Simulation summary

With r²SCAN, we obtain for Hf5Nb13Sn8C12 (space group P2/m, No. 10) a total magnetic moment of 0.00 μB per formula unit.
Calculations on Lu2SnO4 (space group Immm) with r²SCAN+rVV10 yield a total magnetic moment of 0.00 μB per formula unit.
Calculations on ScTi2O5 (space group Cc) with r²SCAN+U yield a total magnetic moment of 1.00 μB per formula unit.
Calculations on Ag3ZrNbS5 (space group P3, No. 143) with r²SCAN+rVV10 yield a total magnetic moment of 0.00 μB per formula unit.
Calculations on ZrCu2Si2 (space group I4/mmm, No. 139) with r²SCAN yield a total magnetic moment of 0.00 μB per formula unit.
Calculations on Rb2MgBr4 (space group I4/mmm, No. 139) with r²SCAN+rVV10 yield a total magnetic moment of 0.00 μB per formula unit.
With rev-vdW-DF2, we obtain for TiMoS4 (space group P-3m1, No. 164) a total magnetic moment of 0.00 μB per formula unit.
Calculations on TlSmW2O8 (space group C2/m) with r²SCAN (remark: 4f moments left out) yield a total magnetic moment of 0.00 μB per formula unit.
Calculations on NdPd2O4 (space group I41/a, No. 88) with r²SCAN (remark: 4f moments left out) yield a total magnetic moment of 0.00 μB per formula unit.
Calculations on MnFe3Ni (space group R3m, No. 160) with HSE (remark: another spin order may be lower) yield a total magnetic moment of 12.79 μB per formula unit.
With vdW-DF-cx, we obtain for AgNbCl6 (space group P312, No. 149) a total magnetic moment of 0.00 μB per formula unit.
Calculations on Cu2MnSiSe2Te2 (space group Fmm2) with r²SCAN (remark: another spin order may be lower) yield a total magnetic moment of 5.00 μB per formula unit.
Calculations on Ba2AuN2 (space group C2/c, No. 15) with r²SCAN yield a total magnetic moment of 0.32 μB per formula unit.
With HSE, we obtain for AlRhO3 (space group R3c, No. 161) a total magnetic moment of 0.00 μB per formula unit.
Calculations on CrCuSeTe (space group P3m1) with DFT-LDA yield a total magnetic moment of 3.04 μB per formula unit.
Calculations on Sc2PtSn (space group Fm-3m, No. 225) with r²SCAN+rVV10 yield a total magnetic moment of 0.00 μB per formula unit.
With r²SCAN+U, we obtain for CuV2(PO4)3 (space group C2) a total magnetic moment of 2.00 μB per formula unit.
With r²SCAN, we obtain for NbAl3 (space group Pm-3m, No. 221) a total magnetic moment of 0.00 μB per formula unit.
Calculations on Ba2GeSb4S10 (space group P42/mbc, No. 135) with r²SCAN+rVV10 yield a total magnetic moment of 0.00 μB per formula unit.
With r²SCAN, we obtain for Fe2SbO6 (space group C2/m) a total magnetic moment of 0.00 μB per formula unit.
With HSEsol, we obtain for Mg2CoAs2O8 (space group P-1, No. 2) (remark: another spin order may be lower) a total magnetic moment of 3.00 μB per formula unit.
With GGA-PBEsol, we obtain for NiMn2TiO6 (space group R3, No. 146) a total magnetic moment of 3.99 μB per formula unit.
Calculations on CoPtNi2 (space group C2/m, No. 12) with GGA-PBEsol (remark: another spin order may be lower) yield a total magnetic moment of 3.39 μB per formula unit.
Calculations on Sr2IrGa (space group R3m, No. 160) with r²SCAN yield a total magnetic moment of 0.00 μB per formula unit.
With r²SCAN+rVV10, we obtain for Cr2Se2ICl (space group Pmm2) (remark: the magnetic order is undecided) a total magnetic moment of 6.0 μB per formula unit.
With r²SCAN, we obtain for NiPtO2 (space group R-3m) a total magnetic moment of 1.03 μB per formula unit.
With GGA-PBE, we obtain for Zr2WFe3 (space group P63/mmc, No. 194) a total magnetic moment of 0.00 μB per formula unit.
Calculations on Ta3Ir12Ge2 (space group Cm, No. 8) with r²SCAN yield a total magnetic moment of 0.00 μB per formula unit.
With r²SCAN, we obtain for Mo2FeB2 (space group P4/mbm) a total magnetic moment of 0.00 μB per formula unit.
Calculations on Zr2AsP (space group P63/mmc, No. 194) with r²SCAN yield a total magnetic moment of 0.00 μB per formula unit.
With r²SCAN, we obtain for K4UO5 (space group P-1, No. 2) a total magnetic moment of 0.00 μB per formula unit.
Calculations on FePtNi6 (space group Fm-3m, No. 225) with GGA-PBEsol (remark: another spin order may be lower) yield a total magnetic moment of 6.89 μB per formula unit.